Compound  Symmetry  Functional  Result
rhombohedral TiTa(PO4)3  R3c, No. 161  DFT (r2SCAN)  rms vibrational amplitude of titanium along a single axis at T = 0 K 0.039 Å; rms vibrational amplitude of tantalum along a single axis at T = 0 K 0.028 Å; rms vibrational amplitude of phosphorus along a single axis at T = 0 K 0.039 Å; rms vibrational amplitude of oxygen along a single axis at T = 0 K 0.063 Å
orthorhombic MgFe2O5  Cmcm, No. 63  r2SCAN+U  rms vibrational amplitude of magnesium along a single axis at T = 0 K 0.050 Å; rms vibrational amplitude of iron along a single axis at T = 0 K 0.037 Å; rms vibrational amplitude of oxygen along a single axis at T = 0 K 0.057 Å
rhombohedral LiYS2  R-3m, No. 166  DFT (r2SCAN)  rms vibrational amplitude of lithium along a single axis at T = 0 K 0.118 Å; rms vibrational amplitude of yttrium along a single axis at T = 0 K 0.040 Å; rms vibrational amplitude of sulfur along a single axis at T = 0 K 0.052 Å
rhombohedral tantalum disulfide  R-3m, No. 166  r2SCAN+rVV10  rms vibrational amplitude of tantalum along a single axis at T = 0 K 0.032 Å; rms vibrational amplitude of sulfur along a single axis at T = 0 K 0.045 Å
rhombohedral Cu3VSeS3  R3m, No. 160  DFT (r2SCAN)  rms vibrational amplitude of copper along a single axis at T = 0 K 0.049 Å; rms vibrational amplitude of vanadium along a single axis at T = 0 K 0.039 Å; rms vibrational amplitude of selenium along a single axis at T = 0 K 0.042 Å; rms vibrational amplitude of sulfur along a single axis at T = 0 K 0.049 Å
monoclinic barium hexaselenohypodiphosphate  P21/c, No. 14  r2SCAN+rVV10  rms vibrational amplitude of barium along a single axis at T = 0 K 0.044 Å; rms vibrational amplitude of phosphorus along a single axis at T = 0 K 0.047 Å; rms vibrational amplitude of selenium along a single axis at T = 0 K 0.048 Å
YFeO4  I41/amd  r2SCAN+U  rms vibrational amplitude of yttrium along a single axis at T = 0 K 0.036 Å; rms vibrational amplitude of iron along a single axis at T = 0 K 0.039 Å; rms vibrational amplitude of oxygen along a single axis at T = 0 K 0.063 Å
orthorhombic Ca3MoN4  Pmn21, No. 31  DFT (r2SCAN)  rms vibrational amplitude of calcium along a single axis at T = 0 K 0.048 Å; rms vibrational amplitude of molybdenum along a single axis at T = 0 K 0.033 Å; rms vibrational amplitude of nitrogen along a single axis at T = 0 K 0.058 Å
monoclinic Gd3SbO3  C2/m, No. 12  DFT (r2SCAN)  rms vibrational amplitude of gadolinium along a single axis at T = 0 K 0.033 Å; rms vibrational amplitude of antimony along a single axis at T = 0 K 0.037 Å; rms vibrational amplitude of oxygen along a single axis at T = 0 K 0.058 Å
PtCu7  Fm-3m  DFT (r2SCAN)  rms vibrational amplitude of platinum along a single axis at T = 0 K 0.028 Å; rms vibrational amplitude of copper along a single axis at T = 0 K 0.042 Å
Sr2PdSn2O8  C2/m  DFT (r2SCAN)  rms vibrational amplitude of strontium along a single axis at T = 0 K 0.040 Å; rms vibrational amplitude of palladium along a single axis at T = 0 K 0.030 Å; rms vibrational amplitude of tin along a single axis at T = 0 K 0.031 Å; rms vibrational amplitude of oxygen along a single axis at T = 0 K 0.055 Å
monoclinic K2MgSn2S6  C2/m, No. 12  r2SCAN+rVV10  rms vibrational amplitude of potassium along a single axis at T = 0 K 0.064 Å; rms vibrational amplitude of magnesium along a single axis at T = 0 K 0.060 Å; rms vibrational amplitude of tin along a single axis at T = 0 K 0.038 Å; rms vibrational amplitude of sulfur along a single axis at T = 0 K 0.052 Å
4H-NbSe2  P-6m2  r2SCAN+rVV10  rms vibrational amplitude of niobium along a single axis at T = 0 K 0.037 Å; rms vibrational amplitude of selenium along a single axis at T = 0 K 0.039 Å
tetragonal zinc silicate  I-42m, No. 121  DFT (r2SCAN)  rms vibrational amplitude of zinc along a single axis at T = 0 K 0.043 Å; rms vibrational amplitude of silicon along a single axis at T = 0 K 0.042 Å; rms vibrational amplitude of oxygen along a single axis at T = 0 K 0.056 Å
MoSi2-type Ti2Pd  I4/mmm  DFT (r2SCAN)  rms vibrational amplitude of titanium along a single axis at T = 0 K 0.042 Å; rms vibrational amplitude of palladium along a single axis at T = 0 K 0.040 Å
triclinic LiPbP3O9  P-1, No. 2  DFT (r2SCAN)  rms vibrational amplitude of lithium along a single axis at T = 0 K 0.091 Å; rms vibrational amplitude of lead along a single axis at T = 0 K 0.037 Å; rms vibrational amplitude of phosphorus along a single axis at T = 0 K 0.043 Å; rms vibrational amplitude of oxygen along a single axis at T = 0 K 0.063 Å